DFT results

BaSbO2F [Cmcm] was studied in DFT-r2SCAN, where its formation energy equals -2.56 eV/atom. Within PBEsol+D3(BJ), Ge2N2O [Imm2] (+2% biaxial strain in the (100) plane) is found to have an electron effective mass of 0.33 m_e. Within DFT-r2SCAN, B in an interstitial position in V5C2 [C2/c] is found to have a volume that one added B atom takes up of 6.6 Å³ and a change of the cell's net moment with one B atom added of 0.00 μB. Within DFT-r2SCAN, Y5RuAg4 [P4/mmm] is found to have an electrons per atom (filled shells, Y 4d) of 2.1, a band centre from the Fermi level (filled shells, Y 4d) of -1.92 eV, an electrons per atom (filled shells, Ru 4d) of 7.5, a band centre from the Fermi level (filled shells, Ru 4d) of -1.78 eV, an electrons per atom (filled shells, Ag 4d) of 9.7 and a band centre from the Fermi level (filled shells, Ag 4d) of -5.28 eV. BaPbTeO6 [P312] was studied in DFT-r2SCAN, where its hole mass (in the ab plane) equals 7.8 m_e and its hole mass (along c) equals 6.7 m_e. Within r2SCAN+rVV10, K3BeCl5 [I4/mcm] is found to have a nearest neighbours (Be–Cl) of 2.02 Å and a nearest neighbours (K–Cl) of 3.10 Å. SmGaSb2 [C222_1] was studied in r2SCAN, with independent particles, where its film's extinction coefficient k at 365 nm equals 3.05 and its film's refractive index n at 365 nm equals 2.98. α-Ti3SiC2 was studied in DFT-r2SCAN, where its rms displacement along one axis at 0 K (Ti) equals 0.036 Å, its rms displacement along one axis at 0 K (Si) equals 0.057 Å and its rms displacement along one axis at 0 K (C) equals 0.050 Å. Within DFT-r2SCAN, Pd3SbTe [Pmc2_1] is found to have a formation energy of -0.33 eV/atom. SiAs4Te8 [F-43m] was studied in diffusion Monte Carlo on cohesion (with LDA's fixed nodes, against r2SCAN+rVV10), where its correction by diffusion Monte Carlo to the cohesive energy equals -0.18 eV per atom. Within r2SCAN+D4, the (010) facet of RaMg2S3 [Immm] (5.2 Å film) is found to have a surface ionization energy of 5.48 eV. Within DFT-HSE06, Ca2HgSn [Fm-3m] is found to have a calculated band gap of 0.25 eV. Within DFT-r2SCAN, NdMg3 [Fm-3m] is found to have a unscreened plasma energy of free electrons of 4.37 eV, a lowest plasmon of 11.16 eV, an interband onset of 0.46 eV, a plasmonic quality −ε1/ε2 at 633 nm of 0.06, a sunlight absorbed by an opaque piece of 43 % and a daylight through a 10 nm film of 22 %. Within DFT-HSE06, the K vacancy in C2H4K2N2O5 [P2_1/c] (site 4e at 0.19 0.74 0.22) (remark: further charges may be stable) is found to have a transition level above valence band (0/-1) of 0.66 eV and a transition level below conduction band (0/-1) of 3.85 eV. Within DFT-HSE06, GdDyS2Cl2 [Pmm2] (remark: 4f levels left out) is found to have a calculated band gap of 3.79 eV. Within DFT-r2SCAN, MgIr2Zn3 [Cmmm] is found to have a colour CIELAB (L*) of 79, a colour CIELAB (a*) of -4, a colour CIELAB (b*) of 9 and a colour CIELAB (C*) of 10. AgCu2I4 [P-42m] (+1.2% biaxial strain in the (001) plane) was studied in DFT-HSE06, where its calculated band gap equals 0.00 eV. Within DFT-r2SCAN, ZrPtAl [P-62c] is found to have a unscreened plasma energy of free electrons of 2.05 eV, a least unscreened plasma energy over polarisations of 1.20 eV, a lowest plasmon of 16.93 eV, a sunlight absorbed by an opaque piece of 44 %, a daylight through a 10 nm film of 17 % and a width of hyperbolic range of 0.11 eV. Cu2CdSiS4 [Pc] was studied in DFT-r2SCAN, where its lowest optical phonon at the zone centre (negative if imaginary) equals 55.00 cm⁻¹. Mg2SnAs2 [P-3m1] (carriers: holes) was studied in HSE06 with spin-orbit coupling where it matters, averaged at 300 K, where its mean hole mass in HSE06 equals 0.19 mₑ. Within DFT-HSE06, a neutral Al-on-As antisite (next to 1 Al and 3 Ga) in GaAlNAs [Cm] (36-atom cell, from the pure elements) (remark: doubtful: it includes the strain energy of another functional's geometry) is found to have a formation energy of 2.16 eV. Within r2SCAN-L, PdCo6 [C2/m] is found to have a magnetic moment of 1.50 μB/atom. Within HSE06 with spin–orbit coupling, Ge/In0.375Al0.625P on Ge(110) is found to have a hole barrier from the first layer into the second of 1.387 eV, a calculated first layer's gap of 0.716 eV and a calculated second layer's gap of 2.193 eV. Within an optimally tuned hybrid (PBE-based, with a spin-orbit correction), Zn3BeSe4 [I-42m] is found to have a calculated excess of the least direct gap over the band gap, by the optimally tuned hybrid of 0.00 eV. Within r2SCAN with HSE06 band edges, the O vacancy in LaAgOS [P4/nmm] (remark: further charges may be stable; The perfect crystal gains by a distortion that a defect or a carrier set off in another calculation, so it is probably unstable at 0 K, and these numbers are for the undistorted form) is found to have a transition level above valence band (+2/+1) of 1.78 eV and a transition level below conduction band (+2/+1) of 0.59 eV. The Mo vacancy in ordered W0.5Mo0.5Se2 [P-3m1] was studied in r2SCAN+rVV10 with HSE06 band edges (remark: further charges may be stable), where its emission width at 300 K (electron capture at charge 0) equals 0.20 eV. Within r2SCAN+rVV10, K3Ce2AcSe6 [C2/m] is found to have an electron mass (along a) of 18 m_e and an electron mass (along b) of 18 m_e. Within rMS-RPBEl, D022 TiAl3 [I4/mmm] is found to have a volume of 16.0 Å³/atom. Fm-3m YSb(100) on P-1 HfZrO4(110) [baddeleyite (110)] was studied in r2SCAN+rVV10, where its shortest distance across equals 2.24 Å and its interface dipole equals 1.33 eV. Within DFT-PBEsol, a (100) film of Fe3Ir8 (about 8 Å thick ({510} on the underlying cubic axes), with Co for the outermost Ir) is found to have a density of states within about 0.2 eV of the Fermi level of 1.290 states/eV per atom, a spin polarisation near the Fermi level of -3.27 % and a largest spin moment on one atom of 2.694 μB. Within DFT-r2SCAN, Sc2CoAu [P4/mmm] is found to have a field gradient Vzz (Sc) of 0.35 ×10²¹ V/m², a quadrupole coupling size (Sc) of 1.89 MHz, a highest NQR line (Sc) of 0.394 MHz, a field gradient Vzz (Co) of -2.37 ×10²¹ V/m² and a field gradient's asymmetry (Co) of 0.00. Within r2SCANh, TlScO2 [Ima2] is found to have a calculated band gap of 3.62 eV.